MgIn2Te4 (I-4) / r²SCAN / crystal density 5.01 g/cm3 / energy relative to the most stable decomposition products -11 meV atom⁻¹ / cohesive energy per atom 2.87 eV atom⁻¹ [experiment: MgIn2Te4 (β-Cu2HgI4 type, I-42m): density 5.39 g/cm³]
ordered SrMg1.5Cd0.5 (R-3m) / r²SCAN / crystal density 3.31 g/cm3 / energy relative to the most stable decomposition products 15 meV atom⁻¹ / cohesive energy per atom 1.81 eV atom⁻¹ / D(EF) 0.73 per eV per atom
MgMnO5P (C2/c) / r²SCAN / crystal density 3.65 g/cm3 / energy relative to the most stable decomposition products 20 meV atom⁻¹ / cohesive energy per atom 5.35 eV atom⁻¹
CGaTaTi (R3m) / r²SCAN / crystal density 9.34 g/cm3 / cohesive energy per atom 6.52 eV atom⁻¹ / D(EF) 0.30 per eV per atom
Al2Ir4MnTi (P4/mmm) / r2SCAN+rVV10 / crystal density 13.85 g/cm3 / energy relative to the most stable decomposition products -9 meV atom⁻¹ / cohesive energy per atom 6.70 eV atom⁻¹ / D(EF) 0.13 per eV per atom
GaLuO5Si (Pbam) / r²SCAN / crystal density 7.20 g/cm3 / energy relative to the most stable decomposition products 87 meV atom⁻¹ / cohesive energy per atom 6.22 eV atom⁻¹
Sr2CdN2 (I4/mmm) / r2SCAN+rVV10 / crystal density 5.23 g/cm3 / energy relative to the most stable decomposition products 37 meV atom⁻¹ / cohesive energy per atom 3.55 eV atom⁻¹
InSe2Tl (P63/mmc) / r2SCAN+rVV10 / crystal density 7.44 g/cm3 / cohesive energy per atom 3.25 eV atom⁻¹ [experiment: InSe2Tl (tetragonal, I4/mcm): density 7.18 g/cm³ (single crystal, 293 K)]
Ca3AsN (Pnma) / r²SCAN / crystal density 3.26 g/cm3 / energy relative to the most stable decomposition products -132 meV atom⁻¹ / cohesive energy per atom 4.08 eV atom⁻¹
LiV2O3(OH) (P21/m) / r2SCAN+U+rVV10 / crystal density 3.98 g/cm3
Cl4CsMn (P4/mbm) / r2SCAN+U / crystal density 2.94 g/cm3 / energy relative to the most stable decomposition products 74 meV atom⁻¹
NdO4Ta (Cmc21) / r²SCAN / crystal density 8.05 g/cm3 / energy relative to the most stable decomposition products 44 meV atom⁻¹
Li9Al4Sn5 (P-3m1) / r²SCAN / crystal density 3.65 g/cm3 / energy relative to the most stable decomposition products 112 meV atom⁻¹ / cohesive energy per atom 2.70 eV atom⁻¹ / D(EF) 0.20 per eV per atom
Br6HfTl2 (Fm-3m) / r2SCAN+rVV10 / crystal density 6.28 g/cm3 / energy relative to the most stable decomposition products 11 meV atom⁻¹ / cohesive energy per atom 3.60 eV atom⁻¹
BaNb2O4 (Pbcm) / r²SCAN / crystal density 6.42 g/cm3 / energy relative to the most stable decomposition products 44 meV atom⁻¹ / cohesive energy per atom 6.60 eV atom⁻¹
Ba2Pt8Ag2Zn7 (C2/m) / r²SCAN / crystal density 12.43 g/cm3 / energy relative to the most stable decomposition products 41 meV atom⁻¹ / cohesive energy per atom 4.02 eV atom⁻¹ / D(EF) 0.34 per eV per atom
Pd2Sb (P-62m) / r²SCAN / crystal density 10.68 g/cm3 / energy relative to the most stable decomposition products 39 meV atom⁻¹ / cohesive energy per atom 3.99 eV atom⁻¹ / D(EF) 0.57 per eV per atom [experiment: Pd2Sb (naldrettite, Cmc21): density 10.694 g/cm³ (calculated from X-ray cell)]
HoMgCu2Zn2 (Imm2) / GGA-PBEsol / crystal density 7.84 g/cm3 / D(EF) 0.41 per eV per atom
Cu2P2Zr (P-3m1) / r²SCAN / crystal density 6.05 g/cm3 / energy relative to the most stable decomposition products -78 meV atom⁻¹ / cohesive energy per atom 4.83 eV atom⁻¹ / D(EF) 0.12 per eV per atom
N3TaTi2 (Immm) / r²SCAN / crystal density 8.92 g/cm3 / energy relative to the most stable decomposition products 87 meV atom⁻¹ / cohesive energy per atom 6.93 eV atom⁻¹ / D(EF) 0.43 per eV per atom
LaPtSn (P-62m) / r²SCAN / crystal density 10.48 g/cm3 / cohesive energy per atom 5.45 eV atom⁻¹ / D(EF) 0.27 per eV per atom
ordered Cs0.5Na0.5FeO2 (C2221) / r²SCAN / crystal density 4.16 g/cm3 / energy relative to the most stable decomposition products 69 meV atom⁻¹ / cohesive energy per atom 4.52 eV atom⁻¹
delafossite CuO2Y (R-3m) / GGA-PBE / crystal density 4.90 g/cm3 / energy relative to the most stable decomposition products -1 meV atom⁻¹ / cohesive energy per atom 5.87 eV atom⁻¹
As3Ca2Mn2Ni (P63/mmc) / r²SCAN / crystal density 4.80 g/cm3 / energy relative to the most stable decomposition products 15 meV atom⁻¹ / cohesive energy per atom 3.89 eV atom⁻¹ / D(EF) 0.37 per eV per atom